Calculated properties

ZrNF (space group P21/c) / r2SCAN / hole effective mass along the c axis: 0.65 m_e / hole effective mass along b: 0.75 m_e